Zn5TeSe4 (R3m) | r2SCAN | Zn phonon band center: 145 cm⁻¹ | Te phonon band center: 124 cm⁻¹ | Se phonon band center: 156 cm⁻¹
melt-quenched amorphous N40O20Si40, Ti-on-Si substitution | HSE06 (remark: this method missed its lab check in oxides; a learned potential made the glass; only 2 of 6 sites gave a value) | σ[ε_vert(-1→-2) − E_VBM] over sites: 0.02 eV
SrCO3 (Imm2) | WC | theoretical Eg: 4.62 eV
potassium silver lanthanum chloride (KAg2LaCl6) (R3) | r2SCAN+rVV10 | normalized first moment of the occupied La 4f projected density of states about the VBM: -2.40 eV | number of electrons in occupied 3p states per Cl atom: 5.6 | normalized first moment of the occupied Cl 3p projected density of states about the VBM: -2.91 eV
CrF3 (R-3c) | r2SCAN+U | bulk modulus: 45 GPa [experiment: bulk modulus 29.2 GPa]
Nb2IrAu intermetallic (P4/mmm) | r2SCAN | volume-specific absorption cross-section σ_abs/V of a small sphere in H₂O (400–700 nm): 12 μm²/μm³ | volume-specific absorption cross-section σ_abs/V of a small sphere in H₂O (700–1350 nm): 3.9 μm²/μm³
ordered Sr0.5Ca2.5Sb2 (C2/m) | r2SCAN+rVV10 | convex hull distance ΔE_hull: 82 meV/atom | E_coh: 3.57 eV per atom | volumetric mass density: 3.74 g cm⁻³ | E_form (SOC): -1.149 eV per atom
YScCSe (P-3m1) | r2SCAN | density of states at the Fermi level: 0.020 per eV per atom
yttrium rhodium sulfide (Y5RhS4) (I4/mmm) | r2SCAN | density of states at the Fermi level: 0.44 per eV per atom
C7H7IO3 (P21/c) | r2SCAN+rVV10 | Vzz at the I nucleus: 107 ×10²¹ V/m² | ηQ(I): 0.02 | I quadrupolar coupling constant CQ (absolute value): 1773 MHz | max. NQR freq. (I): 532 MHz
lanthanum zinc silicide (La2Zn2Si3) (Cmcm) | r2SCAN | maximum ρλ over the transport axes: 40.2 ×10⁻¹⁶ Ω m²
Y4ZnAl3 intermetallic (P4/mmm) | PBEsol | lowest optical phonon frequency at Γ (imaginary shown as negative): 59.42 cm⁻¹ | ρph(300 K) in the ab plane: 24.47 μΩ·cm | e-ph resistivity at 300 K (I ∥ c): 26.25 μΩ·cm | dimensionless electron–phonon coupling λel-ph: 0.227 | electronic mean free path ℓ at 300 K: 8.952 nm
Sc2SbO(111) surface (Pmmn) | r2SCAN | surface energy: 0.92 J/m²
La5Pt4Au (Immm) | r2SCAN | number of electrons in occupied 5d states per La atom: 2.0 | mean energy of the filled lanthanum 5d states measured from the Fermi level: -2.81 eV | number of electrons in occupied 4f states per La atom: 0.2 | mean energy of the filled lanthanum 4f states measured from the Fermi level: -2.55 eV | number of electrons in occupied 5d states per Pt atom: 9.0 | mean energy of the filled platinum 5d states measured from the Fermi level: -3.47 eV
barium palladium bismuth arsenide (Ba2Pd4BiAs3) (P-4m2) | r2SCAN | density of states at the Fermi level: 0.53 per eV per atom
nickel tin antimonide (Ni3Sn2Sb) (Cmcm), (110) facet, 11.8 Å thin film | HSE06 | density of states within about 0.2 eV of the Fermi energy: 0.398 states/eV per atom
calcium indium hafnium oxide (CaIn2HfO6) (R3) | r2SCAN | Vzz at the Ca nucleus: 2.33 ×10²¹ V/m² | ηQ(Ca): 0.00 | Ca quadrupolar coupling constant CQ (absolute value): 2.30 MHz | max. NQR freq. (Ca): 0.493 MHz | Vzz at the Hf nucleus: 10.8 ×10²¹ V/m² | ηQ(Hf): 0.00
SbS2 (C2/m) | G0W0 with spin-orbit coupling | theoretical Eg: 1.70 eV
chalcopyrite CdGeP2(110) surface (I-42d), P termination above CdGe | r2SCAN | surface energy: 0.72 J/m²
LaPtSnH2 (P63/mmc) | r2SCAN | real dielectric function ε1(633 nm): 6.0 | imaginary part of the dielectric function at 633 nm: 8.7
C16H17ClO2Sn(010) surface (Cc), H termination above H (out of HC), C2Cl (out of HC4Cl), H (out of H2C), C (out of HC2), HC, HC, HC (out of HC2), HC (out of H2C), O, H, HC2 (out of HC4Cl), H3C, C (out of HC), H and Sn | r2SCAN+rVV10 | surface energy: 0.12 J/m²
Hf4CP2N (P-3m1) | r2SCAN | number of electrons in occupied 2p states per N atom: 4.1 | mean energy of the filled nitrogen 2p states measured from the Fermi level: -5.42 eV
Y4RhSn intermetallic (C2/c) | r2SCAN | convex hull distance ΔE_hull: 91 meV/atom | E_coh: 4.83 eV per atom | volumetric mass density: 5.75 g cm⁻³ | E_form (SOC): -0.635 eV per atom
MgPd5P (P4/mmm), Mg migration by the interstitial mechanism, path: the easiest that leads in all three directions | r2SCAN on a learned potential's paths | Em (3D): 2.81 eV
CaZnAsI (R-3m) | r2SCAN+D4 | effective mass of electrons: 0.15 m_e
cadmium beryllium telluride (Cd4BeTe5) (I-4), (110) facet, half a plane of Te termination above Cd, from the bulk band edges | r2SCAN+rVV10 | CBM depth below vacuum: 4.27 eV
melt-quenched amorphous ZnO–In2O3–SiO2 (77.2 mol% ZnO, 17 mol% In2O3, 5.8 mol% SiO2) | r2SCAN+rVV10 (remark: a learned potential made the glass; this method failed its lab check; its conductivities tend to be low) | κAF at 600 K: 0.809 W m⁻¹ K⁻¹
Nb5W4 (I4/mmm), -1.5% biaxial strain in the (001) plane, other dimensions held | r2SCAN | average nearest-neighbour interatomic distance: 2.750 Å | minimum distance from Nb to its nearest neighbors: 2.753 Å | longest Nb bond length in the first coordination shell: 3.275 Å
rubidium telluride (Rb2Te5) (C2/m) | r2SCAN+rVV10 and r2SCAN | vibrational frequency with the highest IR intensity: 85 cm⁻¹ | intensity of the strongest IR band: 377 km/mol | total intensity of the IR-active modes: 904 km/mol | wavenumber of the highest-lying longitudinal polar phonon: 169 cm⁻¹
manganese zirconium tin oxide (Mn2ZrSnO6) (R3), Mössbauer signal from 119Sn nuclei | r2SCAN | isomeric shift of Sn referred to CaSnO3 or SnO2: 0.12 mm/s | Mössbauer quadrupole splitting of tin: -0.13 mm/s | Vzz at the Sn nucleus: 1.53 ×10²¹ V/m² | ηQ(Sn): 0.00
coesite (SiO2), Re-on-Si substitution (site 2 of 2), 1 out of 8 | PBEsol (remark: doubtful: the cell isn't fully relaxed) | total spin magnetic moment of the cell: 1 μB | largest local magnetic moment (spin contribution): 0.478 μB
ordered Ta0.6Nb0.4C(010) surface (Immm), 8.9 Å thin film | PBEsol | vacuum work function: 3.59 eV